formula; symmetry; theory; result
Zn2MnTaO6; P1; r2SCAN+U; "elastic modulus c44 67.5 GPa; elastic modulus c55 82.0 GPa; elastic modulus c66 90.6 GPa; elastic modulus c14 16.1 GPa; elastic modulus c15 -11.8 GPa; elastic modulus c16 20.1 GPa"
NbFeSb; F-43m; r²SCAN; "elastic modulus c11 342 GPa; elastic modulus c12 97.6 GPa; elastic modulus c44 71.8 GPa"
Dy4B6O15; C2/c; r²SCAN; elastic modulus c46 27.7 GPa
ordered Hf0.25Zr0.75Rh; P4/mmm; r²SCAN; "elastic modulus c11 184 GPa; elastic modulus c12 178 GPa; elastic modulus c13 170 GPa; elastic modulus c33 198 GPa; elastic modulus c44 43.8 GPa; elastic modulus c66 44.7 GPa"
Cr2RhIr; Pmm2; r²SCAN; "elastic modulus c44 74.2 GPa; elastic modulus c55 122 GPa; elastic modulus c66 120 GPa"
antiperovskite Sc3PbB; -; r²SCAN; "elastic modulus c11 197 GPa; elastic modulus c12 27.9 GPa; elastic modulus c44 64.9 GPa"
Ca3Pb; Pm-3m; r²SCAN; "elastic modulus c11 63.1 GPa; elastic modulus c12 12.8 GPa; elastic modulus c44 31.5 GPa"
MgPd2Al2; P4/mbm; r²SCAN; "elastic modulus c11 204 GPa; elastic modulus c12 92.8 GPa; elastic modulus c13 95.8 GPa; elastic modulus c33 179 GPa; elastic modulus c44 61.7 GPa; elastic modulus c66 51.9 GPa"
Sr3PtO6; R-3; r²SCAN; "elastic modulus c11 153 GPa; elastic modulus c12 74.6 GPa; elastic modulus c13 79.0 GPa; elastic modulus c33 108 GPa; elastic modulus c44 26.6 GPa; elastic modulus c14 1.2 GPa"
ordered Sr0.25Ca0.75F2; Pm-3m; r²SCAN; "elastic modulus c11 158 GPa; elastic modulus c12 48.6 GPa; elastic modulus c44 33.5 GPa"
ordered Mg0.5Cd0.5S; P-4m2; r²SCAN; "elastic modulus c11 91.9 GPa; elastic modulus c12 35.6 GPa; elastic modulus c13 53.2 GPa; elastic modulus c33 72.1 GPa; elastic modulus c44 28.4 GPa; elastic modulus c66 10.9 GPa"
Co2HfGe; Fm-3m; r²SCAN; "elastic modulus c11 272 GPa; elastic modulus c12 148 GPa; elastic modulus c44 97.2 GPa"